Computed values

Within HSE06 + spin-orbit coupling, mobile holes (h⁺) in rhombohedral zirconium diselenide (space group R-3m, No. 166) is found to have a thermoelectric power at 300 K and a carrier density of 1e+18 cm⁻³ of 400 μV/K, a thermoelectric power at 300 K and a carrier density of 1e+19 cm⁻³ of 216 μV/K, a thermoelectric power at 300 K and a carrier density of 1e+20 cm⁻³ of 101 μV/K and a thermoelectric power at 300 K and a carrier density of 1e+21 cm⁻³ of 28 μV/K.

Within PBEsol, fergusonite yttrium niobate (remark: doubtful) is found to have an average electron effective mass of 1.33 m_e.

Within PBEsol, TiCo6Al5 (space group Cmmm) is found to have a frequency of the lowest Γ-point optical mode (negative values denote imaginary frequencies) of 166.6 cm-1.

Within r²SCAN, tetragonal SnZn2Hf (space group P4/mmm, No. 123) is found to have an average volume of hafnium atoms by Bader partitioning of 15.6 Å3, an average volume of zinc atoms by Bader partitioning of 16.3 Å3 and an average volume of tin atoms by Bader partitioning of 22.9 Å3.

Within r²SCAN+rVV10, La2ZnPtO6 (space group P21/c) is found to have a modulus of rigidity (G) of 56 GPa and a Young's modulus of 150 GPa.

monoclinic TiSc2Rb3Te6 (space group C2/m, No. 12) was studied in r²SCAN+rVV10, where its computed bandgap energy equals 0.62 eV.

Mobile holes (h⁺) in rhombohedral ZnMg3O4 (space group R-3m, No. 166) was studied in HSE06 + spin-orbit coupling, where its thermoelectric power at 300 K and a carrier density of 1e+18 cm⁻³ equals 689 μV/K, its thermoelectric power at 300 K and a carrier density of 1e+19 cm⁻³ equals 491 μV/K, its thermoelectric power at 300 K and a carrier density of 1e+20 cm⁻³ equals 295 μV/K and its thermoelectric power at 300 K and a carrier density of 1e+21 cm⁻³ equals 115 μV/K.

cubic copper(I) tetracyanoborate (space group P-43m, No. 215) was studied in PBEsol+DMFT, where its largest paramagnetic-state d-shell local moment at long times equals 0.001 Bohr magnetons and its largest instantaneous d-shell magnetic moment equals 0.322 Bohr magnetons.

tetragonal Al8Fe2CoMn (space group P4/mmm, No. 123) (1 + 1 superlattice) was studied in PET-OMat-S (machine-learned potential), where its second-order elastic constant C44 equals 142.1 GPa, its isotropic Poisson ratio (VRH) equals 0.275, its isotropic aggregate V_P equals 7.019 km s⁻¹, its transverse acoustic velocity v_T in polycrystalline form equals 3.911 km s⁻¹ and its Debye characteristic temperature from elastic data equals 552.2 K.

Within r²SCAN, trigonal GeZr2C3 (space group P3m1, No. 156) is found to have a volume per atom of 15.0 Å^3/atom.

Within PBEsol, CoAlSn (space group I4mm) is found to have a computed bandgap energy of 0.00 eV.

Si at the O position (SiO) in Al2HfO5 glass (mean over sites) was studied in HSE06 (remark: this method missed its lab check; a learned potential made the glass), where its -1 → 0 charge transition level above the valence band top, atoms fixed in the relaxed structure of charge state -1 equals 2.87 eV, its energy separation from the vertical -1 → 0 level up to the conduction band edge equals 2.86 eV, its -2 → -1 charge transition level above the valence band top, atoms fixed in the relaxed structure of charge state -2 equals 3.04 eV and its energy separation from the vertical -2 → -1 level up to the conduction band edge equals 2.69 eV.